[PBEsol] CuAgEu2As2 in P-6m2: volume of the conventional unit cell (6 atoms) = 127.2 Å³
[r²SCAN] SnNb4C2S in P-6m2: volume of the conventional unit cell = 119.1 Å³, number of atoms in the cell = 8, volume per atom = 14.89 Å³
[r²SCAN] CdPb2SSe2 in I4mm: volume of the conventional unit cell (12 atoms) = 319.2 Å³
[LDA] Sb2O5 in C2/c: volume of the conventional unit cell = 324.0 Å³, number of atoms in the cell = 28
[PBE] Tc2CsP2 in I4/mmm: volume of the conventional unit cell = 230.2 Å³, number of formula units Z = 2, volume per atom = 23.02 Å³
[PET-OMat-S (machine-learned potential)] PtRu2Ti in P4/mmm: volume of the conventional unit cell = 58.13 Å³, number of formula units Z = 1
[PBEsol+D3(BJ)] GaBiSe2Te in R3m: volume of the conventional unit cell (hexagonal axes, 15 atoms) = 374.1 Å³, volume per atom = 24.94 Å³
[HSE06] rhombohedral BaTiO3 in R3m: volume of the conventional unit cell (hexagonal axes) = 194.1 Å³, number of atoms in the cell = 15
[PBE+D3] Zn2SnMgO4 in P1: volume of the conventional unit cell (Z = 1) = 108.6 Å³
[r²SCAN] Zr4N3 in C2/m: volume of the conventional unit cell = 194.2 Å³, number of atoms in the cell = 14
[PBEsol] Au2Mg in Fd-3m: volume of the conventional unit cell = 453.7 Å³, number of formula units Z = 8, volume per atom = 18.90 Å³
[r²SCAN] Hf7Ca2O16 in R-3: volume of the conventional unit cell (hexagonal axes) = 913.5 Å³, number of formula units Z = 3